Computed values

wurtzite lithium bromide (P6$_{3}$mc, no. 186); HSE06; unit-cell volume (4 atoms) 100.8 Å³; volume per atom 25.19 Å³
ZrPd$_{8}$ (I4/mmm, no. 139); r2SCAN; unit-cell volume 277.6 Å³; number of atoms in the cell 18; volume per atom 15.42 Å³
TlI-type tin monosulfide; PET-OMAD-S (machine-learned potential); unit-cell volume (Z = 4) 184.0 Å³; volume per atom 23.00 Å³
KTl$_{2}$GaF$_{6}$ (R$\bar{3}$, no. 148); PBEsol; unit-cell volume (hexagonal axes) 509.7 Å³; number of formula units Z 3
SnGeS2 (R-3m); PBEsol; unit-cell volume (hexagonal axes) 255.5 Å³; number of formula units Z 3
Ga$_{2}$O$_{3}$ (gallium(III) oxide) (Pbcn, no. 60); PBEsol; unit-cell volume 188.9 Å³; number of formula units Z 4; volume per atom 9.443 Å³
WP (tungsten phosphide) (I4$_{1}$md, no. 109); r2SCAN; unit-cell volume (Z = 4) 115.8 Å³
Mg$_{3}$LaY$_{2}$Ag$_{3}$ (Amm2, no. 38); SevenNet-l3i5 (machine-learned potential); unit-cell volume 445.7 Å³; number of atoms in the cell 18
Na2NiH5 (P4/mmm); r2SCAN; unit-cell volume (8 atoms) 82.56 Å³
TbTh2Al7 (Cmmm); r2SCAN; unit-cell volume 429.2 Å³; number of formula units Z 2
TiGe$_{2}$O$_{6}$ (P$\bar{3}$1m, no. 162); LDA; unit-cell volume (9 atoms) 85.78 Å³
Zn$_{3}$SSe$_{2}$ (Imm2, no. 44); Stillinger-Weber (force field); unit-cell volume (Z = 2) 262.6 Å³; volume per atom 21.88 Å³